Simulation summary

Task: estimate the DFT (r2SCAN) result for Pd8Al2Sn [C2/m].
Answer: ωp 5.39 eV, Fermi velocity vF (rms) 6.61 ×10⁵ m/s, ρλ 12.2 ×10⁻¹⁶ Ω m², lowest free-carrier plasma energy 4.97 eV, max. plasma freq. 6.06 eV and electrical resistivity times electron mean free path (ρ·λ) for transport along the best axis 10.1 ×10⁻¹⁶ Ω m²

Q: What does DFT (r2SCAN) give for Ca2SiO3Cl2 [I4/m, no. 87]?
A: The energy separation between the two highest valence bands is 0.07 eV.

Q: What does r²SCAN + spin-orbit coupling give for n-type carriers in ZrTi2Ni2Pd2As4 [Pm, no. 6] (remark: The undoped crystal's own electrons and holes change the coefficient by 10 μV/K or more up to 10²¹ per cm³ at 300 K, up to 10²¹ at 600 K and up to 10²¹ at 900 K, and the second set's often at heavier doping and lower temperature too. Those values, of which some even have their sign reversed, hang on the overlap, and on giving electrons and holes the same relaxation time. r2SCAN can close a real gap. HSE06 gives these bands no gap)?
A: The 300 K Seebeck coefficient when doped to 1e+18 carriers per cubic centimeter is -8 μV K⁻¹, the 300 K Seebeck coefficient when doped to 1e+19 carriers per cubic centimeter is -9 μV K⁻¹, the 300 K Seebeck coefficient when doped to 1e+20 carriers per cubic centimeter is -21 μV K⁻¹ and the 300 K Seebeck coefficient when doped to 1e+21 carriers per cubic centimeter is -63 μV K⁻¹.

Task: estimate the DFT (r2SCAN) result for Cr2VS4 [Cm, no. 8].
Answer: average QTAIM atomic volume of Cr 9.6 Å^3, average QTAIM atomic volume of V 10.0 Å^3 and average QTAIM atomic volume of S 21.7 Å^3

Q: What does DFT (r2SCAN) give for Mn2Pd4InSb [P4/mmm, no. 123]?
A: The magnetic moment is 1.1 μ_B/atom.

Task: estimate the DFT (r2SCAN) result for Zr2Ni2InSb [Pm, no. 6].
Answer: energy separation between the two highest valence bands 0.07 eV

Q: What does r²SCAN+rVV10 give for Fm-3m Ir(110) on R-3m Ba3As2O8(01-12)?
A: The smallest cross-interface atomic separation is 2.09 Å and the dipole-induced potential shift at the interface is 1.68 eV.

Q: What does rev-vdW-DF2 give for 1T-TaS2 (uniaxially strained by -0.75% along [11-20])?
A: The electronic DOS in a window of about ±0.2 eV centered on the Fermi energy is 0.485 states/eV per atom, the avg. Fermi velocity vF is 5.386 10⁵ m/s, the strain energy per atom is 0.579 meV atom⁻¹ and the uniaxial stress (tension positive) is -1.251 GPa.

Task: estimate the HSE06 + spin-orbit coupling result for Bi3InS6 [R3m].
Answer: thermopower of the undoped material at 600 K assuming DOS-proportional scattering -631 μV K⁻¹ and thermopower of the undoped material at 900 K assuming DOS-proportional scattering -465 μV K⁻¹

Q: What does hybrid DFT (HSE06) give for a neutral niobium vacancy (VNb) in NbPd6Cu [P4/mmm, no. 123] (supercell of 32 atoms)?
A: The electronic DOS in a window of about ±0.4 eV centered on the Fermi energy is 0.662 states/eV per atom.

Task: estimate the r²SCAN+rVV10 result for a TiSi2(001) (Fddd)/Bi2Se3(0001) stack.
Answer: smallest cross-interface atomic separation 2.68 Å and dipole-induced potential shift at the interface -1.01 eV

Q: What does DFT (r2SCAN) give for Sc3ZrP3 [P213, no. 198]?
A: The Sc–P nearest-neighbor distance is 2.60 Å and the Zr–P nearest-neighbor distance is 2.63 Å.

Q: What does r²SCAN+rVV10 shifted to the HSE06 gap give for Cs3Sm2HoTe6 [C2/m]?
A: The refractive index extrapolated to infinite wavelength is 2.48, the electronic contribution to the dielectric constant is 6.14, the n at 589 nm is 2.79, the optical birefringence (λ → ∞) is 0.121, the double refraction for 589 nm light is 0.233 and the absorption threshold for vertical transitions at α = 1 μm⁻¹ is 2.71 eV.

Task: estimate the DFT (r2SCAN) result for CsTl2(CO3)2 [P-1].
Answer: imaginary dielectric function ε2 (interband only) at 0.5 eV 0.02, imaginary dielectric function ε2 (interband only) at 0.75 eV 0.72, imaginary dielectric function ε2 (interband only) at 1 eV 1.3, imaginary dielectric function ε2 (interband only) at 1.25 eV 1.7, imaginary dielectric function ε2 (interband only) at 1.5 eV 1.8 and imaginary dielectric function ε2 (interband only) at 2 eV 1.3

Q: What does DFT (r2SCAN) give for Cs2KGa9 [I-4m2, no. 119]?
A: The electric field gradient Vzz at Cs is -7.39 ×10²¹ V/m², the cesium electric field gradient (EFG) asymmetry parameter is 0.00, the unsigned quadrupole coupling constant (QCC) of Cs is 0.613 MHz, the position of the highest-frequency peak in the cesium NQR spectrum is 0.131 MHz, the electric field gradient Vzz at K is -1.51 ×10²¹ V/m² and the potassium electric field gradient (EFG) asymmetry parameter is 0.00.

Q: What does DFT (r2SCAN) give for AlB4P5 [R3m, no. 160]?
A: The electronic DOS in a window of about ±0.2 eV centered on the Fermi energy is 0.056 states/eV per atom.